Simulation summary

Ba₂AlSbTe₅ (No. 62) by r2SCAN+rVV10 → unit cell volume 1302 Å³, number of atoms in the cell 36, volume per atom 36.17 Å³
Ga₅AlAs₆ (No. 146) by DFT (r2SCAN) → unit cell volume (hexagonal axes, 36 atoms) 819.9 Å³
MoWN₂ (No. 187) by PET-OMat-S (machine-learned potential) → unit cell volume (4 atoms) 41.09 Å³
TaTiW3 (I4mm) by r2SCAN+rVV10 → unit cell volume (10 atoms) 160.9 Å³